Computed values

Compound & Space group & Method & Result \\
\hline
monoclinic La$_2$C$_2$IBr & #8 & PBE+D3(BJ) & volume of the conventional unit cell 315.4 Å³; number of formula units Z 2 \\
orthorhombic NiCu$_3$Ru$_2$W$_2$ & #47 & PBEsol & volume of the conventional unit cell 102.7 Å³; number of atoms in the cell 8 \\
monoclinic ordered SnCdSe$_{0.5}$S$_{0.5}$Te & #6 & r2SCAN+rVV10 & volume of the conventional unit cell 218.7 Å³; number of atoms in the cell 8 \\
Ge3C & P63mc & GFN1-xTB (tight binding) & volume of the conventional unit cell 148.6 Å³; number of atoms in the cell 8 \\
Y3Al3V2O12 & Ia-3d & r²SCAN & volume of the conventional unit cell (Z = 8) 1811 Å³; volume per atom 11.32 Å³ \\
triclinic CaBiPO$_4$Cl$_2$ & #2 & r2SCAN+rVV10 & volume of the conventional unit cell 323.3 Å³; number of atoms in the cell 18; volume per atom 17.96 Å³ \\
K3W4O12 & Im-3m & r²SCAN & volume of the conventional unit cell (Z = 2) 471.6 Å³ \\
orthorhombic ordered CaAgAl$_{0.5}$Ga$_{2.5}$ & #38 & r²SCAN & volume of the conventional unit cell 401.0 Å³; number of atoms in the cell 20 \\
monoclinic HgLiAsO$_4$ & #5 & r²SCAN & volume of the conventional unit cell (14 atoms) 205.2 Å³; volume per atom 14.66 Å³ \\
tetragonal AlNaSiSe$_4$ & #82 & HSE12 & volume of the conventional unit cell (14 atoms) 369.4 Å³ \\
orthorhombic ZnRhMg & #38 & PET-OMAD-S (machine-learned potential) & volume of the conventional unit cell 173.1 Å³; number of formula units Z 4; volume per atom 14.42 Å³ \\
tetragonal Mg$_2$AgRbSb$_2$ & #99 & PBEsol & volume of the conventional unit cell 183.0 Å³; number of atoms in the cell 6 \\
Mg3CuO4 & R-3m & PBEsol & volume of the conventional unit cell (hexagonal axes, 48 atoms) 448.1 Å³ \\
tetragonal Ni$_4$CuO$_5$ & #87 & r2SCAN+U & volume of the conventional unit cell 185.6 Å³; number of formula units Z 2 \\
cubic ordered Ta$_{0.75}$Nb$_{0.25}$NiGa & #215 & r²SCAN & volume of the conventional unit cell 185.3 Å³; number of atoms in the cell 12 \\
Sr6AsS4 & Cmcm & r2SCAN+rVV10 & volume of the conventional unit cell (44 atoms) 1291 Å³; volume per atom 29.35 Å³ \\
monoclinic Cu$_5$V & #10 & r²SCAN & volume of the conventional unit cell 73.04 Å³; number of atoms in the cell 6 \\
monoclinic Pt$_4$RuIrSc$_6$ & #12 & r²SCAN & volume of the conventional unit cell 413.9 Å³; number of formula units Z 2; volume per atom 17.25 Å³ \\
monoclinic CrN$_4$H$_{12}$ICl$_2$ & #12 & r2SCAN+rVV10 & volume of the conventional unit cell (Z = 2) 461.6 Å³; volume per atom 11.54 Å³ \\
orthorhombic ordered Nb$_{0.75}$Ta$_{0.25}$W$_{1.5}$Mo$_{0.5}$ & #71 & SCAN+rVV10 & volume of the conventional unit cell (24 atoms) 387.7 Å³; volume per atom 16.16 Å³ \\
WMoS2Se2 & P-6m2 & r2SCAN+rVV10 & volume of the conventional unit cell 115.9 Å³; number of atoms in the cell 6; volume per atom 19.32 Å³ \\
CuSO3F & Pbca & HSE06+D3 & volume of the conventional unit cell (48 atoms) 696.5 Å³ \\
hexagonal Al$_3$AuMg$_3$Si$_2$ & #189 & PBEsol & volume of the conventional unit cell (9 atoms) 157.4 Å³ \\
orthorhombic MnCaO$_3$ & #74 & r2SCAN+U & volume of the conventional unit cell (20 atoms) 206.2 Å³; volume per atom 10.31 Å³ \\